Computed values

We ran a learned potential on a-Se0.592S0.148Sb0.14Ge0.12 and found that its specific mass is 4.215 g cm⁻³ and its total atomic number density is 32.855 atoms/nm³.
We ran r²SCAN+U+rVV10 on CaMn5Cl12 [C2/m] and found that its T_C is 13 K, its magnetic transition temperature from mean-field theory (MFT) is 21 K, its Curie–Weiss temperature is 17 K and its spin wave (SW) bandwidth W_SW is 3.4 meV.
We ran r2SCAN meta-GGA on Rb2Cu2ThS4 [C2/m] and found that its m_e* along b is 0.69 m0, its effective electron mass in the c direction is 0.70 m0 and its conduction-band effective mass along the bc-plane normal is 33 m0.
When 1T'-molybdenum ditelluride is calculated with rev-vdW-DF2, the mean density of states in a window of roughly ±0.4 eV centred on E_F is 0.376 states/eV per atom.
We ran r²SCAN+rVV10 shifted to the HSE06 gap on NaScCl4 [C2/c] and found that its threshold energy for direct absorption of 1 per micrometer is 5.28 eV, its theoretical blueshift of the absorption onset from the bandgap is 0.23 eV, its threshold energy for direct absorption of 10 per micrometer is 5.49 eV, its direct absorption coefficient at 589 nm is 0.00 per μm and its limiting efficiency of a 0.5-micrometre-thick solar cell based on the direct absorption spectrum is 0.0 %.
We ran r²SCAN+rVV10 on Li2Pu2Br7 [P-1] and found that its distance to the convex hull is 139 meV atom⁻¹, its atomisation energy per atom is 3.64 eV per atom, its volumetric mass density is 3.61 g cm⁻³ and its energy of formation including the spin-orbit interaction is -1.678 eV per atom.
We ran HSE06 hybrid DFT on NaCo2(SO3)2(OH)·H2O [P-1] and found that its theoretical minimum direct band gap is 4.65 eV.
We ran r²SCAN+rVV10 on C13H17N5OS2Zn [P-1] and found that its O–H nearest-neighbor distance is 0.97 Å, its N–H nearest-neighbor distance is 1.02 Å, its C–H nearest-neighbor distance is 1.08 Å, its C–N nearest-neighbor distance is 1.17 Å, its C–S nearest-neighbor distance is 1.61 Å and its Zn–N nearest-neighbor distance is 1.96 Å.